At the DFT-r2SCAN level, InLaCa₂O (space group P4/mmm) shows an E_hull of 23 meV/atom, a cohesive energy of the solid of 4.27 eV/atom, a Fermi-level density of states of 0.14 per eV per atom, an unrenormalized Sommerfeld coefficient γ0 of 1.65 mJ/(mol K²) and a crystallographic density Dx of 4.79 g/cc.

According to DFT-r2SCAN, Ba2Au4AlSi3 (space group P-4m2) has an E_hull of 66 meV/atom, a cohesive energy of the solid of 4.06 eV/atom, a Fermi-level density of states of 0.38 per eV per atom, an unrenormalized Sommerfeld coefficient γ0 of 9.0 mJ/(mol K²), a crystallographic density Dx of 9.06 g/cc and a formation energy E_f calculated with spin–orbit coupling (SOC) of -0.549 eV/atom.